DFT results

When zinc-blende SnC (space group F-43m) is calculated with PET-OMat-S+D3(BJ) (machine-learned potential), the cell volume (Z = 4) is 128.3 Å³.

When MgGa2Te2Se2 (space group C2) is calculated with SevenNet-0 (machine-learned potential), the cell volume is 409.7 Å³, the number of atoms in the cell is 14 and the volume per atom is 29.26 Å³.

We ran DFT-LDA on tetragonal SrCuSi (space group P4/nmm, #129) and found that its cell volume is 122.0 Å³ and its number of formula units Z is 2.

When hexagonal Ge2Sb2Te5 (space group P-3m1) is calculated with r²SCAN+D4, the cell volume (Z = 1) is 271.3 Å³.

We ran Stillinger-Weber (force field) on Hg2ZnSSe2 (space group Cm) and found that its cell volume (Z = 2) is 302.9 Å³ and its volume per atom is 25.24 Å³.

When monoclinic Na2YBiTe4 (space group P2/m, #10) is calculated with r²SCAN+rVV10, the cell volume is 254.2 Å³ and the number of atoms in the cell is 8.

We ran r2SCAN meta-GGA on tetragonal NdScGe (space group I4/mmm, #139) and found that its cell volume is 298.2 Å³ and its number of atoms in the cell is 12.

We ran WC on tetragonal Cs2CuAsBr6 (space group P4/mmm, #123) and found that its cell volume (Z = 1) is 300.2 Å³ and its volume per atom is 30.02 Å³.

When monoclinic HfTiGeSi3 (space group C2, #5) is calculated with DFT (PBE), the cell volume (12 atoms) is 188.6 Å³.

We ran r²SCAN+U on Ga2V3O8 (space group C2/m) and found that its cell volume is 293.8 Å³ and its number of formula units Z is 2.

We ran SevenNet-l3i5 (machine-learned potential) on orthorhombic AuCu4Mg2Zn2 (space group Imm2, #44) and found that its cell volume (18 atoms) is 260.9 Å³.

We ran r2SCAN meta-GGA on hexagonal BaYGe4N7 (space group P63mc, #186) and found that its cell volume (Z = 2) is 351.8 Å³.

When cubic TaRuCu4 (space group F-43m, #216) is calculated with HSE06 hybrid DFT, the cell volume (Z = 4) is 304.3 Å³.

When monoclinic NiFBr (space group P21/m, #11) is calculated with rVV10, the cell volume (Z = 2) is 110.8 Å³ and the volume per atom is 18.47 Å³.

When rhombohedral KYS2 (space group R-3m, #166) is calculated with PET-MAD-S 1.6+D3(BJ) (machine-learned potential), the cell volume (hexagonal axes, Z = 3) is 305.0 Å³.

We ran HISS+SOC on monoclinic In5GaAs2Sb4 (space group Cm, #8) and found that its cell volume (Z = 2) is 743.8 Å³ and its volume per atom is 30.99 Å³.

When BiAuF6 (space group Fm-3m) is calculated with r2SCAN meta-GGA, the cell volume is 648.1 Å³ and the number of atoms in the cell is 32.

When fcc Ir (space group Fm-3m) is calculated with GFN1-xTB (tight binding), the cell volume (4 atoms) is 60.99 Å³.

We ran r²SCAN+rVV10 on C15 CaPd2 (space group Fd-3m, #227) and found that its cell volume (24 atoms) is 447.8 Å³.

We ran HSE12s on Fe3RhSi4 (space group R3) (remark: doubtful) and found that its cell volume (hexagonal axes, 24 atoms) is 305.0 Å³.

When tetragonal MnCo5Ga4 (space group P4/mmm, #123) is calculated with r2SCAN meta-GGA, the cell volume is 117.0 Å³ and the number of formula units Z is 1.

We ran r²SCAN+rVV10 on La3SbSe3 (space group P4/nmm) and found that its cell volume (Z = 2) is 397.7 Å³.

We ran r2SCAN meta-GGA on orthorhombic SrSi6 (space group Cmcm, #63) and found that its cell volume (Z = 4) is 539.8 Å³ and its volume per atom is 19.28 Å³.

When Co5CuGa4 (space group P4/mmm) is calculated with PET-OMat-S (machine-learned potential), the cell volume (Z = 1) is 118.1 Å³.

We ran r²SCAN+rVV10 on monoclinic In2Te5 (space group C2/m, #12) and found that its cell volume is 485.4 Å³ and its number of atoms in the cell is 14.

When I3ClF12 (space group Cm) is calculated with PET-MAD-S 1.6+D3(BJ) (machine-learned potential), the cell volume is 520.0 Å³ and the number of atoms in the cell is 32.

When CaPd2Al3 (space group Cmcm) is calculated with r2SCAN meta-GGA, the cell volume (Z = 4) is 443.5 Å³.

When orthorhombic ordered BaGe0.5Si0.5 (space group Pmmn, #59) is calculated with DFT (PBE), the cell volume is 260.6 Å³ and the number of atoms in the cell is 8.

When monoclinic Ga2Si2O7 (space group C2/m, #12) is calculated with SevenNet-0 (machine-learned potential), the cell volume is 237.1 Å³ and the number of atoms in the cell is 22.

We ran MS0 on antiperovskite Ba3SnO and found that its cell volume is 163.3 Å³ and its number of formula units Z is 1.

When cubic CoGaSn (space group F-43m, #216) is calculated with r2SCAN meta-GGA, the cell volume is 203.0 Å³ and the number of atoms in the cell is 12.

We ran r²SCAN+rVV10 on orthorhombic AlSnO(BO3) (space group Pnma, #62) and found that its cell volume is 314.2 Å³ and its number of atoms in the cell is 28.